Within an estimate of the branch point (r²SCAN), Tl2ZnSnO6 (space group Ibca, no. 73) is found to have a height of the branch point above the valence-band top of 2.10 eV.